DFT results

compound	space group	case	measured	theory	remark	E_form [eV atom⁻¹]
Cu2NiMn3(PO4)6	P1	-	-	r2SCAN+U	-	-2.02
ZnCoP2O7	P21/c	-	-	r2SCAN+U	-	-2.21
CsBaPuBr6	P-31c	-	-	r2SCAN+U	-	-2.17
Al8BC5	R-3m	-	-	r2SCAN	-	-0.15
Ti2Au	I4/mmm	-	-	r2SCAN	-	-0.37
RbCaSbCl6	P312	-	-	r2SCAN	-	-1.86
Co2B	P6222	-	-	r2SCAN	-	-0.18
CuHgZrI6	Cm	-	-	r2SCAN+rVV10	-	-0.62
ZnNi5	Cmmm	-	-	HSE06	doubtful: it includes the strain energy of another functional's geometry	-0.10
AgPtO3	R-3	-	-	r2SCAN	-	-0.40
Bi1.733Ga0.267Te3	R-3m	substitutionally disordered alloy	-	r2SCAN+rVV10	-	-0.26
Ag2Se	P212121	-	formation enthalpy -9 kcal/mol (298 K)	r2SCAN	-	-0.13